| Crystal | Space group | Theory | Result |
|---|---|---|---|
| CrHfF6 | I4/mmm | r²SCAN+U | unsigned on-site spin magnetic moment (Cr, w/ SOC) 3.17 μ_B |
| Fr2VCl5 | P4/mmm | r²SCAN+U+rVV10 | unsigned on-site spin magnetic moment (V, w/ SOC) 1.76 μ_B |
| BaScSn | P4/nmm | DFT-r2SCAN | unsigned on-site spin magnetic moment (Sc, w/ SOC) 0.47 μ_B |
| Cu3Fe4CmO12 | Im-3 | r²SCAN+U | unsigned on-site spin magnetic moment (Fe, w/ SOC) 3.90 μ_B; magnitude of the Cm spin magnetic moment with spin-orbit coupling 6.39 μ_B |